Computed values

- BNH3F3 [Pbca]: r2SCAN+SOC energy separation of the spin-split valence bands 0.00 meV, α (VB spin splitting) 0.00 eV Å, spin-splitting energy ΔE (CB) 0.00 meV, spin-splitting coefficient αCB 0.00 eV Å
- TaNi₄ [I4/m, tetragonal]: MACE-MPA-0 (machine-learned potential) formation energy from the elements -0.3 eV atom⁻¹
- CuGaGe [F-43m, cubic]: DFT (r2SCAN) incompressibility 95 GPa
- ordered Sn₀.₂₅Ge₀.₂₅Si₀.₅O₂ [Cmm2, orthorhombic]: DFT (PBEsol) formation energy from the elements -2.2 eV atom⁻¹
- Sr5SeS4 [C2/m], F on Se's site: DD-RSH-CAM (remark: further charges may be stable) ε(+1/0) − Ev 4.02 eV, donor ionization energy (+1/0) 0.05 eV
- Mg₂TaN₃ [C2/c, monoclinic]: DFT (r2SCAN) rms vibrational amplitude of Mg in the a direction at 298 K 0.068 Å, √⟨u_b²⟩ of Mg at 298 K 0.073 Å, square root of the c-axis mean-square displacement (MSD) of Mg at 298 K 0.071 Å, rms vibrational amplitude of Ta in the a direction at 298 K 0.058 Å, √⟨u_b²⟩ of Ta at 298 K 0.054 Å, square root of the c-axis mean-square displacement (MSD) of Ta at 298 K 0.050 Å
- Rb₂KAgF₅ [C2/m, monoclinic]: DFT (r2SCAN) E_above_hull 67 meV atom⁻¹, cohesive energy per atom 3.44 eV atom⁻¹, mass density 3.94 g/cc
- Cs3B3Se10 [P-1]: r2SCAN+rVV10 mass density 4.45 g/cc, decomposition energy (negative if stable) -5 meV atom⁻¹, cohesive energy per atom 3.68 eV atom⁻¹
- In₃AsSe₃ [Pmn2₁, orthorhombic], at 600 kelvin: r2SCAN+rVV10 Λ_median of heat-carrying phonons 8.4 nm, thermal-conductivity-weighted median phonon group velocity 1.4 km/s, thermal-conductivity-weighted median phonon lifetime 7.1 ps
- ordered MgSn₀.₅Ge₀.₅N₂ [Pmn2₁, orthorhombic], Al-on-Ge substitution: r2SCAN with HSE06 band edges (remark: further charges may be stable) zero-phonon line for electron capture in charge state 0 1.82 eV, Franck–Condon shift for electron capture at charge 0 0.50 eV, average vibrational quantum for electron capture by a centre of charge 0 60 meV, lower bound on the Huang–Rhys factor S for electron capture in charge state 0 8.3, classical NMP barrier (e⁻ capture, initial charge state 0) 0.87 eV, luminescence band maximum for radiative capture of an electron by the defect with charge 0 1.32 eV
- Sr₂MgTeO₆ [C2/m, monoclinic], Mg vacancy: r2SCAN with HSE06 band edges FWHM at 300 K of the luminescence from electron capture by a centre of charge -1 0.76 eV
- Ba₅Sn₂P₆ [Pbam, orthorhombic]: r2SCAN+rVV10 B/G 1.77, speed of longitudinal sound waves 4.01 km/s, S-wave velocity VS 2.28 km/s, average sound velocity 2.53 km/s, Debye temperature TD 242 K, minimum lattice contribution to the thermal conductivity 0.49 W m-1 K-1